First-principles data

- orthorhombic AuNb2B3 (space group Cmcm, orthorhombic): r2SCAN theoretical density 10.14 g/cm³, energy relative to competing phases 51 meV per atom, cohesive energy Ec 6.44 eV/atom, total density of states (TDOS) at EF 0.32 per eV per atom
- tetragonal Ga2SiSe (space group I-42d, tetragonal): r2SCAN+rVV10 theoretical density 4.47 g/cm³, energy relative to competing phases 42 meV per atom, cohesive energy Ec 3.69 eV/atom
- Li2SnGeSe4 (space group Cm): PBEsol theoretical density 4.635 g/cm³, mean NN distance 2.468 angstrom, cell parameter a 8.022 angstrom, lattice constant b 9.627 angstrom, unit-cell parameter c 6.189 angstrom, angle between the a and c axes of the conventional cell 128.6 °
- rhombohedral Au3TeSe3Br (space group R3m, rhombohedral): r2SCAN theoretical density 7.576 g/cm³, mean NN distance 2.521 angstrom, cell parameter a 8.170 angstrom, mean separation ⟨d⟩ between gold and its 4 closest neighbors 2.750 angstrom
- MgAu2Ga (space group Fm-3m): r2SCAN theoretical density 11.95 g/cm³, mean NN distance 2.803 angstrom, cell parameter a 6.473 angstrom, average distance from the Ga site to its 8 nearest neighbors 2.803 angstrom
- rhombohedral Mn7C (space group R-3, rhombohedral): r2SCAN theoretical density 6.40 g/cm³, energy relative to competing phases 53 meV per atom, cohesive energy Ec 3.77 eV/atom, total density of states (TDOS) at EF 0.80 per eV per atom
- cubic RhRu15Si16 (space group Fm-3m, cubic): r2SCAN theoretical density 8.65 g/cm³, energy relative to competing phases 33 meV per atom, cohesive energy Ec 6.09 eV/atom, total density of states (TDOS) at EF 0.14 per eV per atom
- V3GeC (space group Cmcm): r2SCAN+rVV10 theoretical density 6.68 g/cm³, energy relative to competing phases -3 meV per atom, cohesive energy Ec 5.88 eV/atom, total density of states (TDOS) at EF 0.55 per eV per atom
- rhombohedral CuTlO (space group R-3c, rhombohedral): r2SCAN+U theoretical density 7.97 g/cm³, energy relative to competing phases 65 meV per atom
- Ag3TeS (space group P-3): r2SCAN+rVV10 theoretical density 7.70 g/cm³, energy relative to competing phases 32 meV per atom, cohesive energy Ec 3.08 eV/atom, total density of states (TDOS) at EF 0.04 per eV per atom
- a-Hf–Si–Y–O (23.3 at.% Hf, 7.8 at.% Si, 2.7 at.% Y and 66.2 at.% O): r2SCAN+rVV10 (remark: a learned potential made the glass) density (d) 7.512 g/cm³, Young's modulus of elasticity 115.433 GPa, average coordination number of the cations 5.790, average bond length 2.043 angstrom, ΔEf -3.548 eV/atom
- hexagonal Y2CF2 (space group P63mc, hexagonal): r2SCAN theoretical density 5.07 g/cm³, energy relative to competing phases 47 meV per atom, cohesive energy Ec 6.18 eV/atom
- rhombohedral Zr3Y2CN4 (space group R3m, rhombohedral): r2SCAN theoretical density 6.54 g/cm³, energy relative to competing phases 16 meV per atom, cohesive energy Ec 6.99 eV/atom, total density of states (TDOS) at EF 0.21 per eV per atom
- ZrTiN (space group Pmmn): revTPSS theoretical density 5.93 g/cm³, total density of states (TDOS) at EF 0.72 per eV per atom
- tetragonal SnGa9Y2 (space group P4/mmm, tetragonal): r2SCAN (remark: elastically unstable) theoretical density 6.50 g/cm³
- a-Al–B–Zr–Ca–O (24.2 at.% Al, 6.3 at.% B, 5.5 at.% Zr, 3.6 at.% Ca and 60.4 at.% O): r2SCAN+rVV10 (remark: a learned potential made the glass) density (d) 3.339 g/cm³, Young's modulus of elasticity 115.494 GPa, average coordination number of the cations 4.657, average bond length 1.887 angstrom, ΔEf -3.189 eV/atom